Calculated properties

Ba2BiSbO6 (space group R-3) | r2SCAN with the gap of HSE06, with independent particles | extinction coefficient κ of the film at a wavelength of 193 nm 0.78 | n_film(193 nm) 2.05
BaTm2NiO5 (space group Pnma, No. 62) | r2SCAN with the gap of HSE06, with independent particles | extinction coefficient κ of the film at a wavelength of 193 nm 0.24 | n_film(193 nm) 2.39